TiCuZnGa (Pmmm) by r²SCAN -> absorptive part ε2 of the interband dielectric function averaged from 800 to 2500 nm 34